DFT results

Calculations on RbAg3S2 (C2/m) with DFT-PBE yield a magnetic moment of 0.00 μB per formula unit.